First-principles data

formula  space group  method  result
monoclinic Sc4 Se1 Te4  C2/m, No. 12  r2SCAN+rVV10  resistivity times mean free path along worst axis 40.4 ×10⁻¹⁶ Ω m²
Ba2Pd6SnSi  C2/m  DFT (r2SCAN)  resistivity times mean free path along worst axis 25.8 ×10⁻¹⁶ Ω m²
monoclinic S4 Sc4 Se1  C2/m, No. 12  DFT (r2SCAN)  resistivity times mean free path along worst axis 24.7 ×10⁻¹⁶ Ω m²
tetragonal Sn1 Zr2  P4/nmm, No. 129  DFT (r2SCAN)  resistivity times mean free path along worst axis 36.1 ×10⁻¹⁶ Ω m²
rhombohedral Mg1 Ni17 Y1  R3m, No. 160  DFT (r2SCAN)  resistivity times mean free path along worst axis 14.9 ×10⁻¹⁶ Ω m²; spin polarisation of current 50 %
tetragonal Al1 La1 Pd2 Zn1  I-4m2, No. 119  DFT (r2SCAN)  resistivity times mean free path along worst axis 22.0 ×10⁻¹⁶ Ω m²
tetragonal Au1 Fe2 Sc5  I4/mcm, No. 140  DFT (r2SCAN)  resistivity times mean free path along worst axis 37.9 ×10⁻¹⁶ Ω m²; spin polarisation of current 10 %
Sc8AsP3Te4  R-3m  DFT (r2SCAN)  resistivity times mean free path along worst axis 53.9 ×10⁻¹⁶ Ω m²
monoclinic La2 Pd1 Sn2  C2/m, No. 12  DFT (r2SCAN)  resistivity times mean free path along worst axis 46.5 ×10⁻¹⁶ Ω m²; spin polarisation of current 16 %
monoclinic Co3 Rh2  C2/m, No. 12  DFT (r2SCAN)  resistivity times mean free path along worst axis 8.23 ×10⁻¹⁶ Ω m²; spin polarisation of current 6 %
monoclinic Ca3 In2 Ni4  C2/m, No. 12  DFT (r2SCAN)  resistivity times mean free path along worst axis 31.5 ×10⁻¹⁶ Ω m²
orthorhombic Ca1 Pt2 Y3  Pmc21, No. 26  DFT (r2SCAN)  resistivity times mean free path along worst axis 44.7 ×10⁻¹⁶ Ω m²